Simulation summary

| Crystal | Space group | Method | Result |
|---|---|---|---|
| rhombohedral Cl2 Li5 N1 | R-3m, no. 166 | r2SCAN | unit cell volume (hexagonal axes) 324.6 Å³; number of atoms in the cell 24; volume per atom 13.53 Å³ |
| tetragonal Cl3 H1 Rb4 | I4/mmm, no. 139 | PET-OMat-S (machine-learned potential) | unit cell volume 1150 Å³; number of formula units Z 4 |
| monoclinic C<sub>12</sub>H<sub>17</sub>NS<sub>2</sub> | P2<sub>1</sub>, no. 4 | r²SCAN+rVV10 | unit cell volume (64 atoms) 576.0 Å³ |
| NaBa2Cu3S5 | C2/m | r2SCAN | unit cell volume (44 atoms) 939.0 Å³; volume per atom 21.34 Å³ |